DFT results

r2SCAN meta-GGA run on rhombohedral Sc₂Co₃Pt in #166 finished: Im ε_inter at ħω = 3 eV = 14, Im ε_inter at ħω = 5 eV = 8.1
r2SCAN meta-GGA run on hexagonal Nb₂RuAl₃ in #194 finished: Im ε_inter at ħω = 0.5 eV = 79, Im ε_inter at ħω = 0.75 eV = 45, Im ε_inter at ħω = 1 eV = 45, Im ε_inter at ħω = 1.25 eV = 36, Im ε_inter at ħω = 1.5 eV = 29, Im ε_inter at ħω = 2 eV = 24